First-principles data

Cd₂ZnTe₃ (space group Cc), In replacing Cd (In_Cd), 4a (0.0, 0.25, 0.5), allowed μ_i giving the lowest defect ΔH_f by r2SCAN+rVV10 with HSE06 band edges (remark: further charges may be stable) → E_form (E_F at midgap) 0.13 eV
BaSnS₃ (space group Pnma), Sn self-interstitial (Snᵢ), at the defect's most favorable μ limit by r2SCAN+rVV10 with HSE06 band edges (remark: further charges may be stable) → E_form (E_F at midgap) 1.66 eV
Cs(NH3)NH2 (space group Pnma), P on N's site, site 4c at 0.14 0.25 0.38, in equilibrium with the phases into which the crystal would decompose by r2SCAN with HSE06 band edges → E_form (E_F at midgap) 0.55 eV
GaAl3As4 (space group P-43m), interstitial H, in the growth that favours it most by r2SCAN with HSE06 band edges → E_form (E_F at midgap) 2.06 eV
Ba2MgC6O6N6 (space group R-3), Mg vacancy, in equilibrium with the phases into which the crystal would decompose by r2SCAN with HSE06 band edges (remark: further charges may be stable) → E_form (E_F at midgap) 3.14 eV
delafossite CuAlO2 (space group R-3m), Si on Al's site, in the growth that favours it most by r2SCAN with HSE06 band edges → E_form (E_F at midgap) 2.00 eV
Ag₂HgGeS₄ (space group Pc), Al replacing Ge (Al_Ge), at the defect's most favorable μ limit by r2SCAN with HSE06 band edges → E_form (E_F at midgap) 0.42 eV
Bi2Se2S (space group R3m), interstitial H, in the growth that favours it most by r2SCAN+rVV10 with HSE06 band edges → E_form (E_F at midgap) 0.69 eV
CaCuP (space group P63/mmc), Cu on Ca's site, in the growth that favours it most by r2SCAN with HSE06 band edges → E_form (E_F at midgap) 0.66 eV
yttrium pentaphosphate (YP₅O₁₄) (space group C2/c), N replacing O (N_O), Wyckoff position 8f (0.24, 0.24, 0.64), at the chemical potential limit most favorable to the defect by r2SCAN with HSE06 band edges (remark: further charges may be stable) → E_form (E_F at midgap) 0.75 eV
Ca3Al2Si3O12 (space group Ia-3d), P on Si's site, in the growth that favours it most by r2SCAN with HSE06 band edges → E_form (E_F at midgap) 0.10 eV
CaIn₂F₈ (space group C2/m), O replacing F (O_F), Wyckoff site 8j, x = 0.14, y = 0.19, z = 0.32, optimal growth conditions for forming the defect by r2SCAN with HSE06 band edges (remark: further charges may be stable) → E_form (E_F at midgap) 1.99 eV